Simulation summary

CaCu6Ge2 in P4/mmm, tetragonal; r²SCAN; magnetic moment: 0.00 μB/formula unit
CaCrNpO6 in P-31c, trigonal; r2SCAN+U; total magnetic moment: 3.00 μB/formula unit
LiCu15Zn8Ge8S32 in P-4; r2SCANh; total magnetic moment: 0.00 μB/formula unit
Ca2Co2Ge2C in C2/m, monoclinic; r²SCAN; total spin moment: 0.00 μB per formula unit
PbFe2(AsO4)2(OH)2 in C2/m, monoclinic; r2SCAN+U; total magnetization per formula unit: 0.00 μ_B
Sr3Cr2H2O5 in I4/mmm, tetragonal; GGA-PBE; magnetic moment: 0.00 μB/formula unit
Pb2TmSbO6 in C2/c, monoclinic; r2SCANh (remark: 4f moments left out); magnetic moment per formula unit: 0.00 μB
Co3Pt3Al2 in Fmmm, orthorhombic; r²SCAN (remark: another spin order may be lower); total spin moment per formula unit: 5.13 μB
VNi5 in C2/m, monoclinic; r²SCAN; total spin moment: 0.57 μB per formula unit
AlAsTe3 in R3m, rhombohedral; HSEsol; magnetic moment per formula unit: 0.00 μB
TlAuBr3 in C2/m, monoclinic; r2SCAN+rVV10; total magnetic moment per formula unit: 0.00 μB
Hg2CdSe3 in Cc, monoclinic; r2SCAN+rVV10; magnetic moment per formula unit: 0.00 μB
Cs4CdTe3 in P213, cubic; r2SCAN+rVV10; total magnetic moment: 0.00 μB/formula unit
RhBi4 in Fddd, orthorhombic; r2SCAN+rVV10; total magnetic moment: 0.00 μB per formula unit
SrNi2ZnF8 in Cmmm; r2SCAN+rVV10 (remark: other calculations of this phase find no net moment); magnetic moment: 4.00 μB/formula unit
Y2NiO4 in I4/mmm, tetragonal; r²SCAN; total magnetic moment: 0.00 μB per formula unit
Ba4Sc2Hf2O11 in Ima2, orthorhombic; r²SCAN; magnetic moment: 0.00 μB/formula unit
AgAlV3O8 in Cm, monoclinic; PBE+U (remark: another spin order may be lower); net magnetic moment: 3.00 μB per formula unit
Pb2TiO3 in Pm; r2SCAN+U+rVV10; total magnetization per formula unit: 0.00 μ_B
MnPtO4 in P2/c, monoclinic; r2SCAN+U; total magnetization per formula unit: 0.00 μ_B
DyNiSb in F-43m, cubic; PW91 (remark: other calculations of this phase find no net moment); net moment per formula unit: 5.07 μB
LiSn2N3 in Cmc21; r²SCAN; magnetic moment: 0.00 μB per formula unit
CsRb2NaW2S8 in P-3m1; HSE06+D3; total magnetic moment: 0.00 μB per formula unit
Mg8Sn8Sb15P in C2; HSEsol; total spin moment: 0.00 μB per formula unit
Sc2Co3Ir in R-3m, rhombohedral; r²SCAN; total magnetic moment per formula unit: 4.03 μB
CoSnF6 in R-3, rhombohedral; MVS (remark: other calculations of this phase find no net moment); net moment: 3.00 μB/formula unit
CoNi3Al4 in Im-3m, cubic; DFT-LDA; magnetic moment per formula unit: 0.00 μB
CsY2AsS2 in P-3m1, trigonal; r2SCAN+rVV10; total spin moment: 0.00 μB/formula unit
Bi4ThO12 in P-31m, trigonal; r2SCAN+rVV10; total magnetic moment: 0.00 μB per formula unit
TlCo3O6 in C2/m, monoclinic; r2SCAN+U; net magnetic moment: 0.00 μB per formula unit
olivine-type lithium manganese arsenate; r²SCAN (remark: not the ground state); net magnetic moment: 5.00 μB per formula unit
SrZnOSe in P63mc, hexagonal; r2SCANh; total magnetic moment: 0.00 μB/formula unit